compound, symmetry, method, result
GaPdScY, "Amm2, #38", r2SCAN, "electrons per atom (filled shells, Y 4d) 2.0; band centre from the Fermi level (filled shells, Y 4d) -1.98 eV; electrons per atom (filled shells, Sc 3d) 1.7; band centre from the Fermi level (filled shells, Sc 3d) -1.59 eV; electrons per atom (filled shells, Pd 4d) 9.2; band centre from the Fermi level (filled shells, Pd 4d) -3.47 eV"
Ga₅Ag₂Mg₅, "C2/m, #12", r2SCAN, "electrons per atom (filled shells, Ag 4d) 9.8; band centre from the Fermi level (filled shells, Ag 4d) -5.81 eV; electrons per atom (filled shells, Ga 4s) 1.5; band centre from the Fermi level (filled shells, Ga 4s) -6.40 eV; electrons per atom (filled shells, Ga 4p) 2.9; band centre from the Fermi level (filled shells, Ga 4p) -3.06 eV"
SrSbAs, "Cm, #8", r²SCAN+rVV10, "electrons per atom (filled shells, As 4p) 3.9; band centre from the Fermi level (filled shells, As 4p) -2.89 eV"
Lu₇Cs₂CCl₁₈, "R-3, #148", r²SCAN+rVV10, "electrons per atom (filled shells, C 2p) 3.5; band centre from the Fermi level (filled shells, C 2p) -3.29 eV; electrons per atom (filled shells, Cl 3p) 5.4; band centre from the Fermi level (filled shells, Cl 3p) -5.75 eV"